Cu1 H3 Sr1 (space group Cmc21, no. 36), at 10 GPa; DFT-r2SCAN; lattice constant a: 4.775 Å; lattice constant b: 10.08 Å; lattice constant c: 4.345 Å; density: 4.898 g/cm³; mean distance to the nearest neighbour: 1.749 Å; shortest distance from H to its first shell of neighbours: 1.585 Å
Ge1 Hf1 Rh1 (space group P-62m, no. 189); DFT-r2SCAN; reflectance (450 nm): 48 %; reflectance (550 nm): 47 %; reflectance (633 nm): 49 %; reflectance (650 nm): 49 %
MgZrSn (space group Pnma); DFT-r2SCAN; quadrupole coupling size (Zr): 5.46 MHz; highest NQR line (Zr): 1.53 MHz; field gradient Vzz (Sn): 9.37 ×10²¹ V/m²; field gradient's asymmetry (Sn): 0.27
Nb1 P2 Ru3 (space group Pmc21, no. 26); DFT-r2SCAN; colour CIELAB (L*): 80; colour CIELAB (a*): -1; colour CIELAB (b*): 3; colour CIELAB (C*): 3
Ba2 Mn2 O5 (space group Pbam, no. 55); r2SCAN+U; quadrupole coupling size (Mn): 11.0 MHz; highest NQR line (Mn): 3.15 MHz
Na3Cu(NO3)(P2O7)·3H2O (space group P21/m, no. 11); r2SCAN+U; electrons per atom (filled shells, Cu 3d): 9.2; band centre from the valence band top (filled shells, Cu 3d): -2.96 eV; electrons per atom (filled shells, P 3p): 1.1; band centre from the valence band top (filled shells, P 3p): -5.22 eV; electrons per atom (filled shells, N 2p): 1.8; band centre from the valence band top (filled shells, N 2p): -7.99 eV
Cr2 Pd1 Te6 (space group P-31m, no. 162), uniaxially strained by +0.5% along [11-20]; r2SCAN+rVV10; density of states within about 0.2 eV of the Fermi level: 0.381 states/eV per atom; spin polarisation near the Fermi level: 20.82 %; largest spin moment on one atom: 3.107 μB; energy relative to the unstrained cell: 0.068 meV/atom; uniaxial stress, positive in tension: 0.229 GPa
KBa2O (space group Cmme); r2SCAN+rVV10; nearest neighbours (Ba–O): 2.49 Å; nearest neighbours (K–K): 4.54 Å
Bi1 Nd1 S4 Tl2 (space group P2/m, no. 10); r2SCAN+rVV10 shifted to the HSE06 gap; refractive index at 589 nm (at 13° from a): 3.49; refractive index at 589 nm (along b): 3.63; refractive index at 589 nm (at 31° from c): 3.65
Ag2 Mg3 P2 S1 (space group P4/mmm, no. 123), at 12 GPa; PET-OMAD-S (machine-learned potential); volume: 15.6 Å³ per atom
Cs2ReO3Cl3 (space group Pnma), (100) surface, ending in Cs over O, from the bulk band edges; r2SCAN+rVV10; surface ionization energy: 6.28 eV
Ag1 Ba2 O6 Te1 (space group Fm-3m, no. 225); DFT-r2SCAN; sizes of spin moments (with spin-orbit coupling, Ag): 0.36 μB; net spin moment (with spin-orbit coupling): 0.76 μB per formula unit
Tl on BAs(110); DFT-r2SCAN; interface energy: 1.10 J/m²
half-Heusler lithium magnesium nitride; DFT-r2SCAN; bulk modulus: 108 GPa
Ca1 Cu1 Y2 (space group P4/mmm, no. 123); DFT-r2SCAN; plasma frequency: 2.87 eV; rms Fermi velocity: 3.29 ×10⁵ m/s; resistivity times mean free path: 21.2 ×10⁻¹⁶ Ω m²; lowest plasma frequency: 2.71 eV; highest plasma frequency: 3.17 eV; resistivity times mean free path along best axis: 21.2 ×10⁻¹⁶ Ω m²
CrFeRh2 (space group I4/mmm); DFT-r2SCAN; elastic constant (C11): 305 GPa; elastic constant (C12): 123 GPa; elastic constant (C13): 177 GPa; elastic constant (C33): 297 GPa; elastic constant (C44): 162 GPa; elastic constant (C66): 154 GPa
Ag2 Ge1 S1 Se2 (space group Cmc21, no. 36); HSE06 + SOC; undoped Seebeck coefficient (600 K): -646 μV/K; undoped Seebeck coefficient (900 K): -431 μV/K
CoNi7Si2Ge2 (space group Pm), -2% biaxial strain in the (010) plane; DFT-PBEsol; volume: 10.8 Å³ per atom
D022 TaPt3 (space group I4/mmm); DFT-HSE06; formation energy: -0.88 eV per atom
C1 Co1 Ru2 Y1 (space group P4/mmm, no. 123); DFT-r2SCAN; volume: 13.6 Å³ per atom
tantalum oxide triiodide (space group P21/m, no. 11); r2SCAN+rVV10; density: 5.60 g/cm³; energy above competing phases: 51 meV/atom; cohesive energy: 4.32 eV/atom
Ga2 Ni2 Sc1 Y1 (space group P-3m1, no. 164); DFT-r2SCAN; absorption of a small sphere in water (400 to 700 nm): 22 μm²/μm³; absorption of a small sphere in water (700 to 1350 nm): 5.9 μm²/μm³
Ba1 La1 Mg1 O6 Sb1 (space group F-43m, no. 216), electrons; HSE06 + SOC; Seebeck coefficient at 300 K (doping 1e+18 per cm³): -460 μV/K; Seebeck coefficient at 300 K (doping 1e+19 per cm³): -284 μV/K
aluminium arsenate (space group Cmcm, no. 63); DFT-r2SCAN; nearest neighbours (As–O): 1.65 Å; nearest neighbours (Al–O): 1.82 Å